Computed values

According to r2SCAN+U, Cs2F5ORbV (I4mm, #107) has a mean Bader basin volume (Cs) of 34.9 Å³, a mean Bader basin volume (Rb) of 23.4 Å³, a mean Bader basin volume (V) of 6.9 Å³, a mean Bader basin volume (O) of 16.7 Å³ and a mean Bader basin volume (F) of 15.4 Å³.
At the DFT-r2SCAN level, Fe2Sc3Si4 (C2/m, #12) shows a mean Bader basin volume (Sc) of 10.9 Å³, a mean Bader basin volume (Fe) of 14.8 Å³ and a mean Bader basin volume (Si) of 19.8 Å³.
At the DFT-r2SCAN level, AlMn2Pt5 (Pbam, #55) shows a mean Bader basin volume (Mn) of 9.7 Å³, a mean Bader basin volume (Pt) of 18.8 Å³ and a mean Bader basin volume (Al) of 4.9 Å³.
According to r2SCAN+rVV10, C14H10ClP (P2_1, #4) has a mean Bader basin volume (C) of 11.0 Å³, a mean Bader basin volume (H) of 6.5 Å³, a mean Bader basin volume (P) of 18.7 Å³ and a mean Bader basin volume (Cl) of 30.8 Å³.
According to DFT-r2SCAN, GaN3Ti4 (P6_3/mmc, #194) has a mean Bader basin volume (Ga) of 20.6 Å³, a mean Bader basin volume (Ti) of 8.7 Å³ and a mean Bader basin volume (N) of 11.2 Å³.
According to DFT-r2SCAN, Ba4Y2Cu7O15 (Cmmm) has a mean Bader basin volume (Ba) of 22.0 Å³, a mean Bader basin volume (Y) of 11.8 Å³, a mean Bader basin volume (Cu) of 10.8 Å³ and a mean Bader basin volume (O) of 12.4 Å³.
According to r2SCAN+rVV10, CaCl6CsY (P312, #149) has a mean Bader basin volume (Cs) of 39.8 Å³, a mean Bader basin volume (Ca) of 13.1 Å³, a mean Bader basin volume (Y) of 14.0 Å³ and a mean Bader basin volume (Cl) of 36.4 Å³.
At the r2SCAN+rVV10 level, CdIn4MnSe8 (P-4, #81) shows a mean Bader basin volume (Cd) of 21.7 Å³, a mean Bader basin volume (Mn) of 15.6 Å³, a mean Bader basin volume (In) of 20.9 Å³ and a mean Bader basin volume (Se) of 34.1 Å³.
At the DFT-r2SCAN level, AmO4Sb (P2_1/c, #14) shows a mean Bader basin volume (Am) of 17.4 Å³, a mean Bader basin volume (Sb) of 9.1 Å³ and a mean Bader basin volume (O) of 13.2 Å³.
At the DFT-r2SCAN level, Al2InY2 (Cmmm, #65) shows a mean Bader basin volume (Y) of 17.7 Å³, a mean Bader basin volume (In) of 33.4 Å³ and a mean Bader basin volume (Al) of 23.4 Å³.
At the DFT-r2SCAN level, As2Ba2CdF2Zn (P-4m2, #115) shows a mean Bader basin volume (Ba) of 25.2 Å³, a mean Bader basin volume (Cd) of 19.8 Å³, a mean Bader basin volume (Zn) of 16.1 Å³, a mean Bader basin volume (As) of 31.9 Å³ and a mean Bader basin volume (F) of 15.1 Å³.
According to r2SCAN+rVV10, C6H14ClGdN10O7 (P-1) has a mean Bader basin volume (Gd) of 13.8 Å³, a mean Bader basin volume (C) of 6.0 Å³, a mean Bader basin volume (O) of 16.0 Å³, a mean Bader basin volume (N) of 13.3 Å³, a mean Bader basin volume (H) of 3.4 Å³ and a mean Bader basin volume (Cl) of 33.0 Å³.
According to DFT-r2SCAN, LaRhGa2 (P21/m) has a mean Bader basin volume (La) of 22.1 Å³, a mean Bader basin volume (Rh) of 21.1 Å³ and a mean Bader basin volume (Ga) of 18.5 Å³.
According to DFT-r2SCAN, AlCoTa (P-62m, #189) has a mean Bader basin volume (Ta) of 15.4 Å³, a mean Bader basin volume (Co) of 19.4 Å³ and a mean Bader basin volume (Al) of 7.6 Å³.
According to r2SCAN+rVV10, zirconium tungstate (C2/m, #12) has a mean Bader basin volume (Zr) of 10.1 Å³, a mean Bader basin volume (W) of 10.6 Å³ and a mean Bader basin volume (O) of 15.7 Å³.
According to r2SCAN+U, FeO24P6Sn2Ti3 (P1, #1) has a mean Bader basin volume (Fe) of 9.8 Å³, a mean Bader basin volume (Ti) of 6.8 Å³, a mean Bader basin volume (Sn) of 24.2 Å³, a mean Bader basin volume (P) of 2.8 Å³ and a mean Bader basin volume (O) of 15.7 Å³.
According to r2SCAN+U, CaNi2O4 (Pnma, #62) has a mean Bader basin volume (Ca) of 10.4 Å³, a mean Bader basin volume (Ni) of 7.7 Å³ and a mean Bader basin volume (O) of 10.8 Å³.
At the r2SCAN+rVV10 level, AgRbS3Th (Cmcm, #63) shows a mean Bader basin volume (Rb) of 27.5 Å³, a mean Bader basin volume (Ag) of 19.9 Å³, a mean Bader basin volume (Th) of 20.6 Å³ and a mean Bader basin volume (S) of 30.9 Å³.
According to r2SCAN+rVV10, MgCl2·4H2O (Pbcn, #60) has a mean Bader basin volume (Mg) of 4.9 Å³, a mean Bader basin volume (O) of 17.7 Å³, a mean Bader basin volume (H) of 2.1 Å³ and a mean Bader basin volume (Cl) of 32.4 Å³.
According to DFT-r2SCAN, ZrMnPt2 (I4/mmm) has a mean Bader basin volume (Zr) of 12.3 Å³, a mean Bader basin volume (Mn) of 11.6 Å³ and a mean Bader basin volume (Pt) of 21.1 Å³.
At the DFT-r2SCAN level, Ge13Ho3Os4 (Pm-3n, #223) shows a mean Bader basin volume (Ho) of 15.8 Å³, a mean Bader basin volume (Os) of 20.4 Å³ and a mean Bader basin volume (Ge) of 18.2 Å³.
According to r2SCAN+rVV10, Hg3Se2Te (Cc, #9) has a mean Bader basin volume (Hg) of 28.2 Å³, a mean Bader basin volume (Te) of 38.4 Å³ and a mean Bader basin volume (Se) of 31.0 Å³.
At the DFT-r2SCAN level, NbSc2Zn6 (P6/mmm, #191) shows a mean Bader basin volume (Sc) of 11.6 Å³, a mean Bader basin volume (Nb) of 16.9 Å³ and a mean Bader basin volume (Zn) of 17.8 Å³.
At the DFT-r2SCAN level, CoIr5Nb2 (Amm2, #38) shows a mean Bader basin volume (Nb) of 11.3 Å³, a mean Bader basin volume (Co) of 10.9 Å³ and a mean Bader basin volume (Ir) of 16.5 Å³.
At the r2SCAN+rVV10 level, C17H16N2 (I4_1, #80) shows a mean Bader basin volume (C) of 10.5 Å³, a mean Bader basin volume (H) of 7.0 Å³ and a mean Bader basin volume (N) of 17.0 Å³.
At the DFT-r2SCAN level, DyGe2Mn2 (I4/mmm, #139) shows a mean Bader basin volume (Dy) of 17.4 Å³, a mean Bader basin volume (Mn) of 14.0 Å³ and a mean Bader basin volume (Ge) of 22.3 Å³.
At the DFT-r2SCAN level, Ir2MnRh (I4/mmm, #139) shows a mean Bader basin volume (Mn) of 9.3 Å³, a mean Bader basin volume (Rh) of 13.9 Å³ and a mean Bader basin volume (Ir) of 16.1 Å³.
According to DFT-r2SCAN, As4Ni2Pd2TiZr2 (Pm, #6) has a mean Bader basin volume (Zr) of 13.6 Å³, a mean Bader basin volume (Ti) of 10.8 Å³, a mean Bader basin volume (Ni) of 13.1 Å³, a mean Bader basin volume (Pd) of 18.1 Å³ and a mean Bader basin volume (As) of 20.7 Å³.
According to DFT-r2SCAN, GaIn2Sc (P4/mmm, #123) has a mean Bader basin volume (Sc) of 12.7 Å³, a mean Bader basin volume (In) of 24.1 Å³ and a mean Bader basin volume (Ga) of 22.4 Å³.
According to DFT-r2SCAN, CuFeZr2 (P4/mmm, #123) has a mean Bader basin volume (Zr) of 15.2 Å³, a mean Bader basin volume (Fe) of 18.5 Å³ and a mean Bader basin volume (Cu) of 19.0 Å³.
At the DFT-r2SCAN level, AlLi3O4Rb2 (Ibam, #72) shows a mean Bader basin volume (Rb) of 23.4 Å³, a mean Bader basin volume (Li) of 2.9 Å³, a mean Bader basin volume (Al) of 3.5 Å³ and a mean Bader basin volume (O) of 18.3 Å³.
According to DFT-r2SCAN, Sc6IrAs2 (P-62m) has a mean Bader basin volume (Sc) of 13.0 Å³, a mean Bader basin volume (Ir) of 39.2 Å³ and a mean Bader basin volume (As) of 32.6 Å³.